We ran r2SCAN+rVV10 on Ag(XeF₂)₂(PF₆) in I4/mcm, tetragonal and found that its S_vib(50 K) is 76 J/(mol K), its S_vib(100 K) is 172 J/(mol K), its S_vib(200 K) is 312 J/(mol K), its S_vib(298 K) is 417 J/(mol K), its S_vib(600 K) is 633 J/(mol K) and its S_vib(1000 K) is 804 J/(mol K). We ran DFT-r2SCAN on Ce2SnS5 in Pbam and found that its ΔE_hull is 0.0 meV/atom, its cohesive energy of the solid is 4.96 eV atom⁻¹, its density of states at the Fermi energy is 0.19 per eV per atom, its bare linear specific-heat coefficient γ_b is 3.52 mJ/(mol K²) and its density is 5.22 g/cc.